crystal, symmetry, case, theory, remark, result, measured
amorphous B70H30 at 2.133 g/cm³, -, -, r2SCAN+rVV10, a learned potential made the glass; the glass is under strong stress; the alloy has partly unmixed, harmonic heat capacity (500 K) 1.96 J/(g K); harmonic heat capacity (600 K) 2.19 J/(g K), -
Ba2 In1 Te5 Y1, Cmc2_1, -, HSE06 + SOC, -, "undoped Seebeck coefficient (a, 600 K) -750 μV/K; undoped Seebeck coefficient (a, 900 K) -528 μV/K; undoped Seebeck coefficient (b, 600 K) 736 μV/K; undoped Seebeck coefficient (b, 900 K) 629 μV/K; undoped Seebeck coefficient (c, 600 K) -554 μV/K; undoped Seebeck coefficient (c, 900 K) -395 μV/K", -
Br1 Cl1 H1 Tm1, P6_3mc, -, r2SCAN+rVV10, -, nearest neighbours (Tm–H) 2.13 Å; nearest neighbours (Tm–Cl) 2.73 Å; nearest neighbours (H–Br) 2.85 Å, -
cubic Laves phase YFe2, -, -, r2SCAN0, -, lattice constant a 7.558 Å, a = 7.356 Å (MgCu2 type)
Fm-3m TiN(100) on Fm-3m KBr(100), -, -, r2SCAN+rVV10, this method failed a lab check: work of separation, work of separation 0.343 J/m², -
Ge1 S3 Sn1, P2_1/c, Pr-on-Sn substitution, hybrid DFT (HSE06), 4f levels left out, transition level above valence band (+1/-1) 1.23 eV; transition level below conduction band (+1/-1) 0.94 eV, -
Nb2CH, R-3m, spin-orbit: if heavy, r2SCAN with the coupling to phonons, -, "Sommerfeld coefficient γ in r2SCAN, with any correction for spin-orbit coupling 5.40 mJ/(mol K²)", -
Y6SbAs2S3, C2/m, -, DFT (r2SCAN), -, elastic constant (C46) -11.0 GPa, -
Cd1 Cl6 Ge1, R-3, in the unit cell of CdSnCl6, DFT (r2SCAN), -, bulk modulus 18 GPa, -
Ti3CoAu, Cmcm, -, DFT (r2SCAN), -, plasma frequency 2.97 eV; rms Fermi velocity 2.75 ×10⁵ m/s; resistivity times mean free path 17.5 ×10⁻¹⁶ Ω m²; lowest plasma frequency 2.06 eV; highest plasma frequency 3.36 eV; resistivity times mean free path along best axis 14.3 ×10⁻¹⁶ Ω m², -
LaMgIn, P-62m, -, DFT (r2SCAN), -, shear modulus 34.6 GPa; Young's modulus 84.1 GPa; Poisson ratio 0.22; density 5.36 g/cm³; hydrostatic bulk modulus 49.1 GPa; universal anisotropy index 0.38, -
titanium niobium lead oxide glass (Ti0.8Nb0.14Pb0.06O2.01), -, -, r2SCAN+rVV10, a learned potential made the glass, density 4.45 g/cm³, -
Ag1 La1 S1 Se1, R-3m, p-type conduction, HSE06 + SOC, -, Seebeck coefficient at 300 K (doping 1e+18 per cm³) 661 μV/K; Seebeck coefficient at 300 K (doping 1e+19 per cm³) 462 μV/K; Seebeck coefficient at 300 K (doping 1e+20 per cm³) 265 μV/K; Seebeck coefficient at 300 K (doping 1e+21 per cm³) 78 μV/K, -
Co1 Ni1 Sb4, P2/m, -, DFT (r2SCAN), -, shear modulus 51.7 GPa; Young's modulus 133 GPa; Poisson ratio 0.28; density 8.09 g/cm³; hydrostatic bulk modulus 101 GPa; universal anisotropy index 3.1, -
scheelite zirconium germanate, -, "H interstitial defect, growth conditions giving the lowest defect formation energy", r2SCAN with HSE06 band edges, -, formation energy with Fermi level in mid gap 1.18 eV, -
O6 Pb1 Ta1 Tl1 Zr1 (01-15) surface, R3m, -, DFT (r2SCAN), perhaps lowered by a distortion, surface energy 0.87 J/m2, -